Simulation summary

We ran r²SCAN+rVV10 on SrCaPdAl (R3m) and found that its width of hyperbolic range is 0.00 eV and its mean interband ε2 from 800 to 2500 nm is 19.
We ran r²SCAN shifted to the HSE06 gap on LiBr·H2O (Cmcm) and found that its refractive index at long wavelengths is 1.69, its electronic permittivity is 2.85, its refractive index at 589 nm is 1.71, its birefringence at long wavelengths is 0.029, its birefringence at 589 nm is 0.028 and its Abbe number is 42.